DFT results

At the DFT-r2SCAN level, Ga7 Pd2 Y3 [Cmmm] shows a free-carrier plasma energy without interband screening of 4.45 eV, a minimum unscreened ħω_p over polarizations of 2.73 eV, a lowest bulk plasmon energy of 14.05 eV, a plasmonic quality factor −ε1/ε2 at 633 nm of 0.42, an absorptance averaged over the solar spectrum in the opaque limit of 36 % and a light transmittance τv of a 10 nm layer of 25 %.
At the DFT-r2SCAN level, CoAu3Al6 [P3m1] shows a free-carrier plasma energy without interband screening of 4.71 eV, a minimum unscreened ħω_p over polarizations of 2.89 eV, a lowest bulk plasmon energy of 16.88 eV, an absorptance averaged over the solar spectrum in the opaque limit of 44 %, a light transmittance τv of a 10 nm layer of 18 % and a spectral width of the indefinite-permittivity range of 0.08 eV.
At the DFT-r2SCAN level, Al1 Si1 Sr2 [Amm2] shows a free-carrier plasma energy without interband screening of 2.15 eV, a minimum unscreened ħω_p over polarizations of 0.96 eV, a lowest bulk plasmon energy of 11.43 eV, an interband absorption onset energy of 0.36 eV, an absorptance averaged over the solar spectrum in the opaque limit of 58 % and a light transmittance τv of a 10 nm layer of 37 %.
According to DFT-r2SCAN, Ag1 Al1 Zn2 [R3̄m] has a free-carrier plasma energy without interband screening of 8.27 eV, a minimum unscreened ħω_p over polarizations of 7.50 eV, a lowest bulk plasmon energy of 11.21 eV, a plasmonic quality factor −ε1/ε2 at 633 nm of 1.2, an absorptance averaged over the solar spectrum in the opaque limit of 18 % and a light transmittance τv of a 10 nm layer of 14 %.
At the DFT-r2SCAN level, In3 Rh2 [Immm] shows a free-carrier plasma energy without interband screening of 5.72 eV, a minimum unscreened ħω_p over polarizations of 4.47 eV, a lowest bulk plasmon energy of 13.22 eV, a plasmonic quality factor −ε1/ε2 at 633 nm of 0.11, an absorptance averaged over the solar spectrum in the opaque limit of 43 % and a light transmittance τv of a 10 nm layer of 40 %.
According to DFT-r2SCAN, Al1 Ir1 Ru1 Y2 [Imm2] has a free-carrier plasma energy without interband screening of 3.76 eV, a minimum unscreened ħω_p over polarizations of 2.91 eV, a lowest bulk plasmon energy of 12.99 eV, an absorptance averaged over the solar spectrum in the opaque limit of 45 %, a light transmittance τv of a 10 nm layer of 30 % and a spectral width of the indefinite-permittivity range of 0.00 eV.
At the DFT-r2SCAN level, Mg23 Si1 Y6 [Fm3̄m] shows a free-carrier plasma energy without interband screening of 2.57 eV, a lowest bulk plasmon energy of 11.41 eV, a plasmonic quality factor −ε1/ε2 at 633 nm of 0.41, an absorptance averaged over the solar spectrum in the opaque limit of 30 %, a light transmittance τv of a 10 nm layer of 20 % and an average interband ε₂ between 800 and 2500 nm of 60.
At the DFT-r2SCAN level, Ta2NbGe6 [C222] shows a free-carrier plasma energy without interband screening of 3.68 eV, a minimum unscreened ħω_p over polarizations of 3.55 eV, a lowest bulk plasmon energy of 19.60 eV, an absorptance averaged over the solar spectrum in the opaque limit of 45 %, a light transmittance τv of a 10 nm layer of 12 % and a spectral width of the indefinite-permittivity range of 0.00 eV.
According to DFT-r2SCAN, Mg1 Ni1 Pd1 Zn1 [F4̄3m] has a free-carrier plasma energy without interband screening of 6.52 eV, a lowest bulk plasmon energy of 12.84 eV, a plasmonic quality factor −ε1/ε2 at 633 nm of 0.35, an absorptance averaged over the solar spectrum in the opaque limit of 33 %, a light transmittance τv of a 10 nm layer of 29 % and an average interband ε₂ between 800 and 2500 nm of 19.
According to DFT-r2SCAN, Co2 Ga1 Mg1 [P4/mmm] has a free-carrier plasma energy without interband screening of 4.11 eV, a minimum unscreened ħω_p over polarizations of 3.91 eV, a lowest bulk plasmon energy of 16.57 eV, a plasmonic quality factor −ε1/ε2 at 633 nm of 0.10, an absorptance averaged over the solar spectrum in the opaque limit of 45 % and a light transmittance τv of a 10 nm layer of 24 %.
According to DFT-r2SCAN, MgHf [P4/nmm] has a free-carrier plasma energy without interband screening of 3.91 eV, a minimum unscreened ħω_p over polarizations of 2.87 eV, a lowest bulk plasmon energy of 13.80 eV, a plasmonic quality factor −ε1/ε2 at 633 nm of 0.03, an absorptance averaged over the solar spectrum in the opaque limit of 38 % and a light transmittance τv of a 10 nm layer of 16 %.
According to DFT-r2SCAN, Cu5 Pt6 Si1 [Immm] has a free-carrier plasma energy without interband screening of 5.88 eV, a minimum unscreened ħω_p over polarizations of 5.38 eV, a plasmonic quality factor −ε1/ε2 at 633 nm of 0.20, an absorptance averaged over the solar spectrum in the opaque limit of 35 %, a light transmittance τv of a 10 nm layer of 23 % and a spectral width of the indefinite-permittivity range of 0.00 eV.